Q: What does r2SCAN give for rhombohedral F6InNb (R-3)?
A: The quadrupole coupling size (Nb) is 12.1 MHz, the highest NQR line (Nb) is 2.02 MHz, the field gradient Vzz (F) is 3.84 ×10²¹ V/m² and the field gradient's asymmetry (F) is 0.12.

Q: What does DD-RSH-CAM give for cubic CrCs3F6 (Fm-3m)?
A: The calculated band gap is 11.05 eV.

Q: What does r2SCAN give for CsRbMoO4 (P21/m)?
A: The volume is 21.5 Å³ per atom.

Q: What does r2SCAN give for monoclinic AsO5ScSr (C2/c)?
A: The isochoric specific heat at 298 K is 0.524 J/(g K).